Computed values

ZrCo4Si2 in P42/mnm by DFT-r2SCAN -> convex hull distance ΔE_hull 54 meV/atom, E_coh 5.33 eV atom⁻¹, N(EF) 0.71 per eV per atom, unenhanced Sommerfeld coefficient γ 11.69 mJ/(mol K²), density 7.19 g/cm³
C4Ta3Ti in Pm-3m by DFT-r2SCAN -> convex hull distance ΔE_hull 1 meV/atom, E_coh 8.19 eV atom⁻¹, N(EF) 0.29 per eV per atom, unenhanced Sommerfeld coefficient γ 5.36 mJ/(mol K²), density 12.17 g/cm³, formation enthalpy with spin-orbit coupling -0.806 eV atom⁻¹
BiGa5Mg6 in Cmmm by DFT-r2SCAN -> convex hull distance ΔE_hull 102 meV/atom, E_coh 2.33 eV atom⁻¹, N(EF) 0.36 per eV per atom, unenhanced Sommerfeld coefficient γ 10.2 mJ/(mol K²), density 4.88 g/cm³, formation enthalpy with spin-orbit coupling -0.093 eV atom⁻¹
niobium monosulfide (NbS) in P-6m2 by DFT-PBEsol -> isotropically averaged linear thermal expansion coefficient (TEC) at room temperature 7.501 ppm/°C, Grüneisen parameter at room temperature 1.815, CP(T = 300 K) 45.02 J/(mol K), standard entropy at 298.15 K 48.06 J/(mol K)
HfMo3N6V2 in P3m1 by PBEsol+DMFT -> coefficient of the T-linear term in the electronic heat capacity 21.04 mJ/(mol K²)
WAsO4 in C2/m by PET-MAD, harmonic, at constant volume, on a structure that the potential relaxed and DFT didn't -> harmonic phonon heat capacity at 298 K calculated with a machine-learned potential 114.6 J/(mol K)
AgOZr3 in Cmcm by DFT-r2SCAN -> convex hull distance ΔE_hull 48 meV/atom, E_coh 5.75 eV atom⁻¹, N(EF) 0.57 per eV per atom, unenhanced Sommerfeld coefficient γ 6.70 mJ/(mol K²), density 7.50 g/cm³
Al3Ru in Pmmn, on the lattice of AgAl3 by PBEsol+DMFT -> coefficient of the T-linear term in the electronic heat capacity 7.240 mJ/(mol K²)
Fe2Pt2V in C2/m, +1% uniaxial strain along [010] by PBEsol+DMFT -> coefficient of the T-linear term in the electronic heat capacity 52.65 mJ/(mol K²)
alpha-hafnium nitride bromide (HfNBr) by r²SCAN+rVV10 -> heat capacity Cv at 50 K 20.4 J/(mol K), heat capacity Cv at 100 K 37.5 J/(mol K), heat capacity Cv at 200 K 53.4 J/(mol K), heat capacity Cv at 298 K 61.8 J/(mol K), heat capacity Cv at 600 K 70.8 J/(mol K), heat capacity Cv at 1000 K 73.2 J/(mol K)
anilite (Cu7S4) by DFT-r2SCAN -> convex hull distance ΔE_hull 6 meV/atom, E_coh 3.79 eV atom⁻¹, N(EF) 0.39 per eV per atom, unenhanced Sommerfeld coefficient γ 10.1 mJ/(mol K²), density 5.70 g/cm³; vs expt.: density = 5.68 g/cm³ (anilite, calculated from X-ray cell)
C3Nb2 in Cmcm by PBEsol+DMFT -> coefficient of the T-linear term in the electronic heat capacity 4.080 mJ/(mol K²)